Formula	Space group	Functional	Result	observed
orthorhombic Rb2LaNb2O7 (rubidium lanthanum niobium oxide)	Cmcm, #63	DFT (r2SCAN)	hull distance 0.0 meV atom⁻¹; cohesive energy (E_coh) 6.10 eV per atom; DOS(EF) 0.10 per eV per atom; bare electronic specific heat coefficient γ 2.9 mJ/(mol K²); mass per unit volume 5.54 g/cm^3	-
LaPtBN	P4/nmm	DFT (r2SCAN)	hull distance 78 meV atom⁻¹; cohesive energy (E_coh) 6.40 eV per atom; DOS(EF) 0.29 per eV per atom; bare electronic specific heat coefficient γ 2.72 mJ/(mol K²); mass per unit volume 10.29 g/cm^3; heat of formation with spin-orbit effects included -1.244 eV per atom	-
monoclinic NaTlSn2Se4 (sodium thallium tin selenide)	P2/m, #10	r2SCAN+rVV10	hull distance 35 meV atom⁻¹; cohesive energy (E_coh) 3.27 eV per atom; DOS(EF) 0.40 per eV per atom; bare electronic specific heat coefficient γ 7.52 mJ/(mol K²); mass per unit volume 6.23 g/cm^3; heat of formation with spin-orbit effects included -0.602 eV per atom	-
orthorhombic Nb4PtC2 (niobium platinum carbide)	Cmcm, #63	DFT (r2SCAN)	hull distance 34 meV atom⁻¹; cohesive energy (E_coh) 7.30 eV per atom; DOS(EF) 0.43 per eV per atom; bare electronic specific heat coefficient γ 7.07 mJ/(mol K²); mass per unit volume 9.86 g/cm^3; heat of formation with spin-orbit effects included -0.634 eV per atom	-
orthorhombic Ni12CuB5 (nickel copper boride)	Immm, #71	DFT (r2SCAN)	hull distance 50 meV atom⁻¹; cohesive energy (E_coh) 5.24 eV per atom; DOS(EF) 0.48 per eV per atom; bare electronic specific heat coefficient γ 20.2 mJ/(mol K²); mass per unit volume 8.38 g/cm^3	-
La6Ru2Ga	C2/m	DFT (r2SCAN)	hull distance 70 meV atom⁻¹; cohesive energy (E_coh) 4.66 eV per atom; DOS(EF) 0.95 per eV per atom; bare electronic specific heat coefficient γ 20.16 mJ/(mol K²); mass per unit volume 7.23 g/cm^3	-
cubic Ca-Rh compound Ca2Rh	Fm-3m, #225	DFT (r2SCAN)	hull distance 118 meV atom⁻¹; cohesive energy (E_coh) 3.43 eV per atom; DOS(EF) 0.85 per eV per atom; bare electronic specific heat coefficient γ 6.00 mJ/(mol K²); mass per unit volume 3.74 g/cm^3	-
LaNiRh2Ga4	R-3m	DFT (r2SCAN)	hull distance 58 meV atom⁻¹; cohesive energy (E_coh) 4.52 eV per atom; DOS(EF) 0.45 per eV per atom; bare electronic specific heat coefficient γ 8.48 mJ/(mol K²); mass per unit volume 8.35 g/cm^3	-
monoclinic Sc2Nb4Sn3C3 (scandium niobium tin carbide)	C2/c, #15	DFT (r2SCAN)	hull distance 4 meV atom⁻¹; cohesive energy (E_coh) 6.17 eV per atom; DOS(EF) 0.44 per eV per atom; bare electronic specific heat coefficient γ 12.5 mJ/(mol K²); mass per unit volume 7.24 g/cm^3; heat of formation with spin-orbit effects included -0.632 eV per atom	-
trigonal Ta3NbGe2C2	P3m1, #156	DFT (r2SCAN)	hull distance 18 meV atom⁻¹; cohesive energy (E_coh) 7.21 eV per atom; DOS(EF) 0.30 per eV per atom; bare electronic specific heat coefficient γ 5.60 mJ/(mol K²); mass per unit volume 11.77 g/cm^3; heat of formation with spin-orbit effects included -0.552 eV per atom	-
triclinic Au-Sn compound Au7Sn5	P-1, #2	DFT (r2SCAN)	hull distance 72 meV atom⁻¹; cohesive energy (E_coh) 3.39 eV per atom; DOS(EF) 0.36 per eV per atom; bare electronic specific heat coefficient γ 10.2 mJ/(mol K²); mass per unit volume 12.31 g/cm^3; heat of formation with spin-orbit effects included -0.031 eV per atom	-
tetragonal Hf-Mo-In compound Hf5MoIn2	I4/mmm, #139	DFT (r2SCAN)	hull distance 85 meV atom⁻¹; cohesive energy (E_coh) 5.42 eV per atom; DOS(EF) 0.64 per eV per atom; bare electronic specific heat coefficient γ 12.16 mJ/(mol K²); mass per unit volume 12.11 g/cm^3; heat of formation with spin-orbit effects included -0.147 eV per atom	-
tetragonal SrPdIn2Si (strontium palladium indium silicide)	I4mm, #107	DFT (r2SCAN)	hull distance 21 meV atom⁻¹; cohesive energy (E_coh) 3.65 eV per atom; DOS(EF) 0.36 per eV per atom; bare electronic specific heat coefficient γ 4.25 mJ/(mol K²); mass per unit volume 6.52 g/cm^3	-
orthorhombic Ca-Pd-In compound CaPdIn3	Pnma, #62	DFT (r2SCAN)	hull distance 37 meV atom⁻¹; cohesive energy (E_coh) 3.25 eV per atom; DOS(EF) 0.33 per eV per atom; bare electronic specific heat coefficient γ 3.85 mJ/(mol K²); mass per unit volume 6.89 g/cm^3	-
KV2TeO8	C2/m	DFT (r2SCAN)	hull distance 53 meV atom⁻¹; cohesive energy (E_coh) 4.97 eV per atom; DOS(EF) 0.20 per eV per atom; bare electronic specific heat coefficient γ 5.6 mJ/(mol K²); mass per unit volume 3.42 g/cm^3; heat of formation with spin-orbit effects included -2.034 eV per atom	-
tetragonal Sc-Ni-Ag compound Sc3Ni2Ag	P4/mmm, #123	DFT (r2SCAN)	hull distance 0.0 meV atom⁻¹; cohesive energy (E_coh) 4.44 eV per atom; DOS(EF) 0.67 per eV per atom; bare electronic specific heat coefficient γ 9.54 mJ/(mol K²); mass per unit volume 5.86 g/cm^3	-
tetragonal Ta-Ni-Ru compound Ta2Ni2Ru	P4/mbm, #127	DFT (r2SCAN)	hull distance 83 meV atom⁻¹; cohesive energy (E_coh) 6.59 eV per atom; DOS(EF) 0.60 per eV per atom; bare electronic specific heat coefficient γ 7.05 mJ/(mol K²); mass per unit volume 13.78 g/cm^3; heat of formation with spin-orbit effects included -0.291 eV per atom	-
MgRh2Pt	Imma	DFT (r2SCAN)	hull distance 59 meV atom⁻¹; cohesive energy (E_coh) 4.96 eV per atom; DOS(EF) 0.74 per eV per atom; bare electronic specific heat coefficient γ 7.00 mJ/(mol K²); mass per unit volume 12.21 g/cm^3; heat of formation with spin-orbit effects included -0.390 eV per atom	-
trigonal HfZr3C2Sb2	P3m1, #156	DFT (r2SCAN)	hull distance 47 meV atom⁻¹; cohesive energy (E_coh) 6.36 eV per atom; DOS(EF) 0.48 per eV per atom; bare electronic specific heat coefficient γ 8.96 mJ/(mol K²); mass per unit volume 8.36 g/cm^3; heat of formation with spin-orbit effects included -0.887 eV per atom	-
orthorhombic Ba7Al4Sb9 (barium aluminum antimonide)	Pmmn, #59	r2SCAN+rVV10	hull distance 0.0 meV atom⁻¹; cohesive energy (E_coh) 3.78 eV per atom; DOS(EF) 0.03 per eV per atom; bare electronic specific heat coefficient γ 1.2 mJ/(mol K²); mass per unit volume 5.09 g/cm^3; heat of formation with spin-orbit effects included -0.991 eV per atom	density = 5.14 g/cm³ (orthorhombic, calculated from the unit cell, X-ray diffraction)
cubic Ti-Fe-Rh compound Ti2FeRh	Fm-3m, #225	DFT (r2SCAN)	hull distance 34 meV atom⁻¹; cohesive energy (E_coh) 5.39 eV per atom; DOS(EF) 0.59 per eV per atom; bare electronic specific heat coefficient γ 5.52 mJ/(mol K²); mass per unit volume 7.47 g/cm^3	-
monoclinic Na3Mn2PuS6 (sodium manganese plutonium sulfide)	C2/m, #12	DFT (r2SCAN)	hull distance 28 meV atom⁻¹; cohesive energy (E_coh) 3.94 eV per atom; DOS(EF) 0.24 per eV per atom; bare electronic specific heat coefficient γ 6.7 mJ/(mol K²); mass per unit volume 4.19 g/cm^3; heat of formation with spin-orbit effects included -1.390 eV per atom	-
SrPd8Cu4	I4/mmm	DFT (r2SCAN)	hull distance 15 meV atom⁻¹; cohesive energy (E_coh) 4.09 eV per atom; DOS(EF) 0.57 per eV per atom; bare electronic specific heat coefficient γ 17.3 mJ/(mol K²); mass per unit volume 9.99 g/cm^3	-
rhombohedral Zn-Al compound Zn5Al3	R-3m, #166	DFT (r2SCAN)	hull distance 33 meV atom⁻¹; cohesive energy (E_coh) 2.23 eV per atom; DOS(EF) 0.28 per eV per atom; bare electronic specific heat coefficient γ 5.36 mJ/(mol K²); mass per unit volume 5.60 g/cm^3	-
NaEuO2	C2/c	DFT (r2SCAN)	hull distance 0.0 meV atom⁻¹; cohesive energy (E_coh) 4.81 eV per atom; DOS(EF) 0.06 per eV per atom; bare electronic specific heat coefficient γ 0.52 mJ/(mol K²); mass per unit volume 5.96 g/cm^3	-
monoclinic Ca2Au3Si (calcium gold silicide)	Cm, #8	DFT (r2SCAN)	hull distance 0.0 meV atom⁻¹; cohesive energy (E_coh) 3.95 eV per atom; DOS(EF) 0.38 per eV per atom; bare electronic specific heat coefficient γ 5.46 mJ/(mol K²); mass per unit volume 9.11 g/cm^3; heat of formation with spin-orbit effects included -0.779 eV per atom	-
Nb5GaGe2	I4/mcm	DFT (r2SCAN)	hull distance 0.0 meV atom⁻¹; cohesive energy (E_coh) 5.87 eV per atom; DOS(EF) 0.27 per eV per atom; bare electronic specific heat coefficient γ 5.04 mJ/(mol K²); mass per unit volume 8.35 g/cm^3	-
YAu2Al2	P4/nmm	DFT (r2SCAN)	hull distance 0.0 meV atom⁻¹; cohesive energy (E_coh) 4.42 eV per atom; DOS(EF) 0.40 per eV per atom; bare electronic specific heat coefficient γ 4.70 mJ/(mol K²); mass per unit volume 9.16 g/cm^3; heat of formation with spin-orbit effects included -0.820 eV per atom	-
tetragonal Ba3CaB24 (barium calcium boride)	P4/mmm, #123	DFT (r2SCAN)	hull distance 4 meV atom⁻¹; cohesive energy (E_coh) 6.09 eV per atom; DOS(EF) 0.011 per eV per atom; bare electronic specific heat coefficient γ 0.8 mJ/(mol K²); mass per unit volume 3.89 g/cm^3	-
monoclinic CoTi2Te4 (cobalt titanium telluride)	C2/m, #12	DFT (r2SCAN)	hull distance 71 meV atom⁻¹; cohesive energy (E_coh) 3.95 eV per atom; DOS(EF) 0.54 per eV per atom; bare electronic specific heat coefficient γ 8.89 mJ/(mol K²); mass per unit volume 6.64 g/cm^3; heat of formation with spin-orbit effects included -0.630 eV per atom	-
hexagonal Rb5PtAs2 (rubidium platinum arsenide)	P63/mmc, #194	r2SCAN+rVV10	hull distance 0.0 meV atom⁻¹; cohesive energy (E_coh) 2.52 eV per atom; DOS(EF) 0.26 per eV per atom; bare electronic specific heat coefficient γ 4.88 mJ/(mol K²); mass per unit volume 4.39 g/cm^3; heat of formation with spin-orbit effects included -0.467 eV per atom	-
rhombohedral La-Zn-Al compound La3Zn2Al7	R-3m, #166	DFT (r2SCAN)	hull distance 29 meV atom⁻¹; cohesive energy (E_coh) 3.80 eV per atom; DOS(EF) 0.27 per eV per atom; bare electronic specific heat coefficient γ 7.6 mJ/(mol K²); mass per unit volume 4.94 g/cm^3	-